GeMgO6Ti2 (R3, No. 146); rev-vdW-DF2; mass density: 4.334 g/cc; nearest-neighbor distance averaged over all atoms: 1.939 Å; lattice parameter along the a axis: 5.175 Å; unit-cell parameter c: 14.31 Å; average distance from Ge to its 3 nearest neighbors: 2.207 Å; average distance from Mg to its 3 nearest neighbors: 2.074 Å
indium monotelluride (Fm-3m, No. 225), external pressure of 8 GPa; DFT (PBEsol); intrinsic resistivity at 300 K: 9 uOhm cm
Mg3O5Zn2 (I4/mmm, No. 139); DFT (r2SCAN); average volume per atom: 9 Å^3/atom
AgGeInS4 (I-4, No. 82); r2SCAN+rVV10; mass density: 4.40 g/cc; energy relative to competing phases: -5 meV atom⁻¹; atomization energy per atom: 3.67 eV/atom
KMo2O6 (P4/m, No. 83); DFT (r2SCAN); average volume per atom: 13 Å^3/atom
W3MnB4 (Amm2); DFT (r2SCAN); ΔHf: -0.4 eV/atom
thallium hexafluorosilicate (Fm-3m, No. 225); DFT (r2SCAN); ΔHf: -2.9 eV/atom
LiMnN (F-43m, No. 216); DFT (PBE); mass density: 4.32 g/cc; energy relative to competing phases: 248 meV atom⁻¹; atomization energy per atom: 3.79 eV/atom
MoO3·H2O (Cmc21, No. 36); r2SCAN+rVV10; mass density: 3.50 g/cc; energy relative to competing phases: 34 meV atom⁻¹; atomization energy per atom: 4.78 eV/atom; vs expt.: H2MoO4 (phase not stated): density 3.112 g/cm³
AlClLa2 (I41/amd, No. 141); r2SCAN+rVV10; average volume per atom: 29 Å^3/atom
YZr2TaO8 (I-42m); DFT (r2SCAN); magnetization M: 0.0 Bohr magnetons per atom
ClNZn2 (R3m, No. 160), 2D sheet, 1 monolayer; PET-OMat-S+D3(BJ) (machine-learned potential); cleavage energy Ecl: 0.3 J m-2